DFT results

According to DFT (r2SCAN), GaIn₃TeSeS₂ (space group Pm) (remark: doubtful: it relaxed to a cell whose proportions differ from the given one's by over 8%) has a Hill-averaged shear modulus GH of 13.27 GPa, a Hill Young's modulus EH of 32.43 GPa, a Poisson's ratio (Hill) of 0.222, a polycrystalline longitudinal sound velocity of 2.703 km/s, a polycrystalline transverse sound velocity of 1.616 km/s and a Debye temperature from elastic wave velocities of 175.4 K. According to EAM (force field), Al₂CuTi (space group P4/mmm) (remark: doubtful: it relaxed to a cell whose proportions differ from the given one's by over 8%) has a Hill-averaged shear modulus GH of 35.58 GPa, a Hill Young's modulus EH of 92.70 GPa, an elastic stiffness constant C11 of 110.8 GPa, an elastic stiffness constant C12 of 75.02 GPa, an elastic stiffness constant C13 of 59.96 GPa and an elastic stiffness constant C33 of 98.62 GPa. At the GFN1-xTB (tight binding) level, GaAl3P3Sb (space group P3m1) shows a Hill-averaged shear modulus GH of 26.53 GPa, a Hill Young's modulus EH of 70.68 GPa, an elastic stiffness constant C11 of 113.4 GPa, an elastic stiffness constant C12 of 55.76 GPa, an elastic stiffness constant C13 of 37.82 GPa and an elastic stiffness constant C33 of 143.1 GPa. According to SevenNet-l3i5 (machine-learned potential), BiMn₂S (space group R3̄m) has a Hill-averaged shear modulus GH of 19.36 GPa, a Hill Young's modulus EH of 53.70 GPa, an elastic stiffness constant C11 of 106.9 GPa, an elastic stiffness constant C12 of 73.83 GPa, an elastic stiffness constant C13 of 66.72 GPa and an elastic stiffness constant C33 of 89.67 GPa. According to MACE-MPA-0 (machine-learned potential), BaSrTiSeS3 (space group P21) has a Hill-averaged shear modulus GH of 13.29 GPa, a Hill Young's modulus EH of 34.59 GPa, a highest Γ-point phonon frequency of the simulation cell of 448.3 cm^-1, a Poisson's ratio (Hill) of 0.302, a polycrystalline longitudinal sound velocity of 3.584 km/s and a polycrystalline transverse sound velocity of 1.910 km/s. According to MACE-MPA-0 (machine-learned potential), HgAg₂SiS₄ (space group Pmn2₁) has a Hill-averaged shear modulus GH of 14.23 GPa, a Hill Young's modulus EH of 38.99 GPa, a Poisson's ratio (Hill) of 0.370, a polycrystalline longitudinal sound velocity of 3.666 km/s, a polycrystalline transverse sound velocity of 1.666 km/s and a Debye temperature from elastic wave velocities of 196.1 K. According to DFT-PBEsol, SnLiKS₂ (space group C2/m) has a Hill-averaged shear modulus GH of 6.43 GPa, a Hill Young's modulus EH of 17.08 GPa, a Poisson's ratio (Hill) of 0.328, a polycrystalline longitudinal sound velocity of 2.924 km/s and a polycrystalline transverse sound velocity of 1.480 km/s. At the EAM (force field) level, AlCuPtAg (space group Pmmm) (remark: doubtful: it relaxed to a cell whose proportions differ from the given one's by over 8%) shows a Hill-averaged shear modulus GH of 52.47 GPa, a Hill Young's modulus EH of 140.2 GPa, a Poisson's ratio (Hill) of 0.336, a polycrystalline longitudinal sound velocity of 4.356 km/s, a polycrystalline transverse sound velocity of 2.167 km/s and a Debye temperature from elastic wave velocities of 296.1 K. At the PET-OMat-S (machine-learned potential) level, Ni₃Pt₃Fe₂ (space group Cm) shows a Hill-averaged shear modulus GH of 77.86 GPa, a Hill Young's modulus EH of 206.7 GPa, a Poisson's ratio (Hill) of 0.327, a polycrystalline longitudinal sound velocity of 4.689 km/s, a polycrystalline transverse sound velocity of 2.376 km/s and a Debye temperature from elastic wave velocities of 336.0 K. At the PET-MAD-S 1.6 (machine-learned potential) level, LiRbTeCl₆ (space group P312) shows a Hill-averaged shear modulus GH of 6.73 GPa, a Hill Young's modulus EH of 17.45 GPa, an elastic stiffness constant C11 of 26.94 GPa, an elastic stiffness constant C12 of 11.25 GPa, an elastic stiffness constant C13 of 9.60 GPa and an elastic stiffness constant C33 of 17.19 GPa. According to SevenNet-l3i5 (machine-learned potential), Fe4IrGa5 (space group P4/mmm) has a Hill-averaged shear modulus GH of 47.28 GPa, a Hill Young's modulus EH of 125.6 GPa, an elastic stiffness constant C11 of 146.6 GPa, an elastic stiffness constant C12 of 98.88 GPa, an elastic stiffness constant C13 of 111.5 GPa and an elastic stiffness constant C33 of 171.0 GPa. According to PET-MAD-S 1.6 (machine-learned potential), ScAgSe₂ (space group P3m1) has a Hill-averaged shear modulus GH of 14.12 GPa, a Hill Young's modulus EH of 39.35 GPa, an elastic stiffness constant C11 of 91.89 GPa, an elastic stiffness constant C12 of 40.82 GPa, an elastic stiffness constant C13 of 47.67 GPa and an elastic stiffness constant C33 of 101.0 GPa. According to PET-OMat-S (machine-learned potential), MgAl2Te4 (space group I-4) has a Hill-averaged shear modulus GH of 15.70 GPa, a Hill Young's modulus EH of 39.13 GPa, an elastic stiffness constant C11 of 38.42 GPa, an elastic stiffness constant C12 of 15.76 GPa, an elastic stiffness constant C13 of 20.97 GPa and an elastic stiffness constant C33 of 40.12 GPa. At the hybrid DFT (HSE06) level, YLaSe₄ (space group C2/m) shows a Hill-averaged shear modulus GH of 20.64 GPa, a Hill Young's modulus EH of 55.41 GPa, a highest Γ-point phonon frequency of the simulation cell of 294.7 cm^-1, a Poisson's ratio (Hill) of 0.342, a polycrystalline longitudinal sound velocity of 4.029 km/s and a polycrystalline transverse sound velocity of 1.974 km/s. According to SevenNet-l3i5 (machine-learned potential), AlGa₂PtLa (space group Imm2) has a Hill-averaged shear modulus GH of 18.76 GPa, a Hill Young's modulus EH of 52.56 GPa, a Poisson's ratio (Hill) of 0.401, a polycrystalline longitudinal sound velocity of 3.728 km/s, a polycrystalline transverse sound velocity of 1.517 km/s and a Debye temperature from elastic wave velocities of 187.2 K. At the PET-OMat-S (machine-learned potential) level, Zn₄TeSSe₂ (space group Cm) shows a Hill-averaged shear modulus GH of 25.45 GPa, a Hill Young's modulus EH of 65.84 GPa, a highest Γ-point phonon frequency of the simulation cell of 279.6 cm^-1, a relative energy vs. the Pm ordering with 62% heteroatomic pairs of -6.615 meV per atom, a Poisson's ratio (Hill) of 0.294 and a polycrystalline longitudinal sound velocity of 4.183 km/s.